| crystal | space group | functional | result |
|---|---|---|---|
| La2SnO2 | I4/mmm | PBEsol | unit cell volume 230.5 Å³; number of formula units Z 2; volume per atom 23.05 Å³ |
| Cl3InSn | #148 | vdW-DF-cx | unit cell volume (hexagonal axes, Z = 6) 905.4 Å³ |
| CaF2-type CoSi2 | - | WC | unit cell volume (Z = 4) 150.6 Å³; volume per atom 12.55 Å³ |
| NiPt3Sn4 | #164 | PBEsol | unit cell volume (Z = 1) 153.5 Å³ |
| BiCo2GaS6 | #11 | r²SCAN | unit cell volume (Z = 2) 373.2 Å³ |
| GeLa2Y | #123 | HSE06 | unit cell volume 112.9 Å³; number of formula units Z 1; volume per atom 28.23 Å³ |
| GeHfO8SiTi | #6 | r²SCAN | unit cell volume 119.7 Å³; number of formula units Z 1; volume per atom 9.979 Å³ |
| Cs2Se3 | #36 | PBEsol | unit cell volume 719.6 Å³; number of formula units Z 4 |
| AuI7Pb2 | #2 | r²SCAN | unit cell volume (10 atoms) 409.9 Å³ |
| CoGeZr | #62 | r²SCAN | unit cell volume 187.3 Å³; number of formula units Z 4; volume per atom 15.61 Å³ |
| Ba3ZrNb2O9 | P4/mmm | MACE-MPA-0 (machine-learned potential) | unit cell volume 220.3 Å³; number of formula units Z 1 |
| Ag2S3TeTiZn | #8 | MACE-MPA-0+D3(BJ) (machine-learned potential) | unit cell volume (Z = 2) 371.6 Å³; volume per atom 23.23 Å³ |
| Ti2Cd3 | Fdd2 | r²SCAN | unit cell volume (Z = 8) 785.2 Å³ |
| NbAl3 | R-3m | r²SCAN | unit cell volume (hexagonal axes, Z = 3) 187.6 Å³ |
| NiP4Rh3Ru4 | #215 | HSEsol | unit cell volume (12 atoms) 158.2 Å³; volume per atom 13.18 Å³ |
| Au2CuIr6Ta3 | #71 | PBEsol | unit cell volume (Z = 2) 360.4 Å³ |
| C2HfV2 | #166 | SevenNet-l3i5 (machine-learned potential) | unit cell volume (hexagonal axes, Z = 3) 176.5 Å³ |
| Pb3ZnSe4 | I-42m | PBEsol | unit cell volume (16 atoms) 545.0 Å³ |
| Ge2Bi2Te5 | Cm | PET-MAD-S 1.6 (machine-learned potential) | unit cell volume (18 atoms) 601.7 Å³ |
| F6K2Ni | #225 | r2SCAN+U | unit cell volume (36 atoms) 519.5 Å³ |
| F6Rb2Ti | #164 | r²SCAN | unit cell volume 144.0 Å³; number of atoms in the cell 9 |
| Ru4AuAl5 | P4/mmm | r²SCAN | unit cell volume 137.4 Å³; number of formula units Z 1 |
| orthorhombic GeS | - | rVV10 | unit cell volume 177.2 Å³; number of atoms in the cell 8; volume per atom 22.14 Å³ |
| Hg3La6Sb8 | #5 | r2SCAN+rVV10 | unit cell volume (34 atoms) 1019 Å³ |
| Ge7Si3 | #44 | r²SCAN | unit cell volume (20 atoms) 437.9 Å³ |
| Al2LiMg4Na3O24P6 | #9 | r²SCAN | unit cell volume (160 atoms) 1563 Å³ |
| In3Rh2Sn | #42 | PBEsol | unit cell volume 465.3 Å³; number of atoms in the cell 24 |
| LaNi2GeSb | P4/nmm | PBEsol | unit cell volume (Z = 2) 180.6 Å³ |
| O4PtSr2 | #189 | r²SCAN | unit cell volume (Z = 3) 289.2 Å³ |
| MgMo2Ni2Rh | I4mm | PBEsol | unit cell volume 323.4 Å³; number of formula units Z 4 |
| GeLaNRu | #129 | LDA | unit cell volume 133.2 Å³; number of formula units Z 2 |
| NiPt4 | #12 | PBEsol | unit cell volume 142.6 Å³; number of atoms in the cell 10 |